First-principles data

Compound & Space group & System & Theory & Result & lab value \\
\hline
Hf$_{2}$PtP & #11 & - & r²SCAN & plasma frequency 3.14 eV; Fermi-surface rms average of v$_{F}$ 4.55 ×10⁵ m/s; ρ·λ 24.4 ×10⁻¹⁶ Ω m²; plasma frequency along the direction where it is lowest 2.02 eV; ω$_{p}$,max 4.54 eV; product of bulk resistivity and mean free path (ρ$_{0λ}$) along the optimal axis 12.5 ×10⁻¹⁶ Ω m² & - \\
Sr$_{2}$Pd$_{2}$Sn$_{3}$ & #12 & - & r²SCAN & elastic stiffness C46 -3.3 GPa & - \\
La$_{3}$Se$_{2}$S & #71 & - & r2SCAN+rVV10 & elastic stiffness C44 19.2 GPa; elastic stiffness C55 86.1 GPa; elastic stiffness C66 18.6 GPa & - \\
4H-SiC & - & +3% isotropic strain within the (10-10) plane & r²SCAN & c lattice constant 10.38 Å; density 3.064 g/cm^3; average nearest-neighbor distance 1.893 Å; minimum first-shell coordination distance d$_{min}$ of Si 1.893 Å; longest Si bond length in the first coordination shell 1.946 Å; ε$_{zz}$ (z normal to the (10-10) plane) -0.812 % & unstrained SiC (4H, P63mc): a = 3.073, c = 10.115 Å; unstrained SiC (mixed 4H and 6H, P63mc): density 3.21 g/cm³ (ceramic, sintered with 1.5 wt% C added, about 0.6 wt% O in powder) \\